r2SCAN+rVV10 run on monoclinic rubidium silver chromium telluride RbAgCrTe₃ (P2₁/m, No. 11) finished: main component V_zz of the EFG tensor at Cr = 0.92 ×10²¹ V/m², EFG asymmetry parameter η at the Cr site = 0.90, magnitude of e²qQ/h at the Cr site = 3.32 MHz, max. NQR freq. (Cr) = 1.88 MHz
DFT (r2SCAN) run on tetragonal Ni-Ir compound NiIr₃ (P4/mmm, No. 123) finished: main component V_zz of the EFG tensor at Ni = 2.91 ×10²¹ V/m², EFG asymmetry parameter η at the Ni site = 0.00, magnitude of e²qQ/h at the Ni site = 11.4 MHz, max. NQR freq. (Ni) = 5.69 MHz
DFT (r2SCAN) run on tetragonal calcium silver magnesium fluoride CaAgMgF₆ (P4₂nm, No. 102) finished: main component V_zz of the EFG tensor at Ag = 27.4 ×10²¹ V/m², EFG asymmetry parameter η at the Ag site = 0.20, main component V_zz of the EFG tensor at Ca = 2.95 ×10²¹ V/m², EFG asymmetry parameter η at the Ca site = 0.91, magnitude of e²qQ/h at the Ca site = 2.91 MHz, max. NQR freq. (Ca) = 0.569 MHz
r2SCAN+rVV10 run on monoclinic AlSnBrCl₄ (C2/m, No. 12) finished: main component V_zz of the EFG tensor at Al = 0.81 ×10²¹ V/m², EFG asymmetry parameter η at the Al site = 0.82, magnitude of e²qQ/h at the Al site = 2.87 MHz, max. NQR freq. (Al) = 0.781 MHz, main component V_zz of the EFG tensor at Sn = -13.2 ×10²¹ V/m², EFG asymmetry parameter η at the Sn site = 0.81
r2SCAN+U run on tetragonal FeSc(AsO₄)₂ (I4̄m2, No. 119) finished: main component V_zz of the EFG tensor at Fe = 2.01 ×10²¹ V/m², EFG asymmetry parameter η at the Fe site = 0.01, main component V_zz of the EFG tensor at Sc = 2.83 ×10²¹ V/m², EFG asymmetry parameter η at the Sc site = 0.00, magnitude of e²qQ/h at the Sc site = 15.0 MHz, max. NQR freq. (Sc) = 3.22 MHz
DFT (r2SCAN) run on orthorhombic Zr-Ta-Ga compound ZrTaGa (Fmmm, No. 69) finished: main component V_zz of the EFG tensor at Zr = 9.40 ×10²¹ V/m², EFG asymmetry parameter η at the Zr site = 0.34, magnitude of e²qQ/h at the Zr site = 40.0 MHz, max. NQR freq. (Zr) = 11.7 MHz, main component V_zz of the EFG tensor at Ta = -4.85 ×10²¹ V/m², EFG asymmetry parameter η at the Ta site = 0.20
DFT (r2SCAN) run on hexagonal Gd-Zn-Al compound GdZnAl (P6₃/mmc, No. 194) finished: main component V_zz of the EFG tensor at Gd = -6.29 ×10²¹ V/m², EFG asymmetry parameter η at the Gd site = 0.00, magnitude of e²qQ/h at the Gd site = 193 MHz, max. NQR freq. (Gd) = 96.6 MHz, main component V_zz of the EFG tensor at Zn = 6.05 ×10²¹ V/m², EFG asymmetry parameter η at the Zn site = 0.00
r2SCAN+rVV10 run on monoclinic CsRbSiTeSe₂ (C2/m, No. 12) finished: main component V_zz of the EFG tensor at Cs = 3.82 ×10²¹ V/m², EFG asymmetry parameter η at the Cs site = 0.09, magnitude of e²qQ/h at the Cs site = 0.317 MHz, max. NQR freq. (Cs) = 0.068 MHz, main component V_zz of the EFG tensor at Rb = 3.16 ×10²¹ V/m², EFG asymmetry parameter η at the Rb site = 0.50
DFT (r2SCAN) run on tetragonal Mg-Rh-Zn compound Mg₅Rh₄Zn (P4/mmm, No. 123) finished: main component V_zz of the EFG tensor at Zn = -3.79 ×10²¹ V/m², EFG asymmetry parameter η at the Zn site = 0.00, magnitude of e²qQ/h at the Zn site = 11.2 MHz, max. NQR freq. (Zn) = 3.35 MHz
r2SCAN+rVV10 run on monoclinic InSCl (P2₁/c, No. 14) finished: main component V_zz of the EFG tensor at In = -17.5 ×10²¹ V/m², EFG asymmetry parameter η at the In site = 0.61, magnitude of e²qQ/h at the In site = 327 MHz, max. NQR freq. (In) = 52.8 MHz, main component V_zz of the EFG tensor at S = -5.95 ×10²¹ V/m², EFG asymmetry parameter η at the S site = 0.47
r2SCAN+rVV10 run on Rh2AsTe (P4mm) finished: main component V_zz of the EFG tensor at Rh = 3.31 ×10²¹ V/m², EFG asymmetry parameter η at the Rh site = 0.16, main component V_zz of the EFG tensor at As = -3.88 ×10²¹ V/m², EFG asymmetry parameter η at the As site = 0.00, magnitude of e²qQ/h at the As site = 29.2 MHz, max. NQR freq. (As) = 14.6 MHz
DFT (r2SCAN) run on hexagonal CaSeO₄ (P6₄22, No. 181) finished: main component V_zz of the EFG tensor at Ca = -3.17 ×10²¹ V/m², EFG asymmetry parameter η at the Ca site = 0.54, magnitude of e²qQ/h at the Ca site = 3.13 MHz, max. NQR freq. (Ca) = 0.650 MHz, main component V_zz of the EFG tensor at Se = -0.34 ×10²¹ V/m², EFG asymmetry parameter η at the Se site = 0.22
DFT (r2SCAN) run on trigonal Sr-Mg-Pd-Ga compound SrMgPd₂Ga₂ (P3̄m1, No. 164) finished: main component V_zz of the EFG tensor at Sr = -3.15 ×10²¹ V/m², EFG asymmetry parameter η at the Sr site = 0.00, magnitude of e²qQ/h at the Sr site = 23.2 MHz, max. NQR freq. (Sr) = 3.87 MHz, main component V_zz of the EFG tensor at Mg = 1.32 ×10²¹ V/m², EFG asymmetry parameter η at the Mg site = 0.00
DFT (r2SCAN) run on tetragonal Hf-Ru-Zn compound Hf₅RuZn₄ (P4/mmm, No. 123) finished: main component V_zz of the EFG tensor at Ru = -3.43 ×10²¹ V/m², EFG asymmetry parameter η at the Ru site = 0.00, magnitude of e²qQ/h at the Ru site = 38.2 MHz, max. NQR freq. (Ru) = 11.5 MHz
DFT (r2SCAN) run on cubic Y-Pt-Al compound Y₄PtAl (F4̄3m, No. 216) finished: main component V_zz of the EFG tensor at Al = 1.47 ×10²¹ V/m², EFG asymmetry parameter η at the Al site = 0.00, magnitude of e²qQ/h at the Al site = 5.20 MHz, max. NQR freq. (Al) = 1.56 MHz
DFT (r2SCAN) run on tetragonal Ag₂CuGeS₄ (I4̄, No. 82) finished: main component V_zz of the EFG tensor at Cu = -0.73 ×10²¹ V/m², EFG asymmetry parameter η at the Cu site = 0.00, magnitude of e²qQ/h at the Cu site = 3.89 MHz, max. NQR freq. (Cu) = 1.94 MHz, main component V_zz of the EFG tensor at Ge = -0.19 ×10²¹ V/m², EFG asymmetry parameter η at the Ge site = 0.00